Computed values

Task: estimate the r²SCAN result for tetragonal Rh4Mg8Ca [I4/mmm].
Answer: density of states at the Fermi energy 0.37 per eV per atom

Task: estimate the r²SCAN result for Au6Zn12Sn [R-3m].
Answer: density of states at the Fermi energy 0.26 per eV per atom

Task: estimate the r²SCAN result for W7Mo5 [Cmmm].
Answer: density of states at the Fermi energy 0.46 per eV per atom

Task: estimate the r²SCAN result for orthorhombic In2ScS4 [Imma].
Answer: density of states at the Fermi energy 0.40 per eV per atom

Task: estimate the r²SCAN result for tetragonal In2Cu2Pd2TiZr [P-4m2].
Answer: density of states at the Fermi energy 0.42 per eV per atom

Task: estimate the r²SCAN result for tetragonal AgRh3Hf8 [P4/mmm].
Answer: density of states at the Fermi energy 0.61 per eV per atom

Task: estimate the r²SCAN result for NiTe [R3m].
Answer: density of states at the Fermi energy 0.53 per eV per atom

Task: estimate the r²SCAN result for hexagonal IrYP [P63/mmc].
Answer: density of states at the Fermi energy 0.57 per eV per atom

Q: What does r²SCAN give for rhombohedral Ga3La4 [R-3]?
A: The density of states at the Fermi energy is 0.98 per eV per atom.

Q: What does r²SCAN give for tetragonal BiPd14Ca [P4/mmm]?
A: The density of states at the Fermi energy is 1.13 per eV per atom.

Task: estimate the r²SCAN result for LaNiSn [P-62m].
Answer: density of states at the Fermi energy 0.24 per eV per atom

Task: estimate the r²SCAN result for tetragonal RhCo2V [P4/mmm].
Answer: density of states at the Fermi energy 0.58 per eV per atom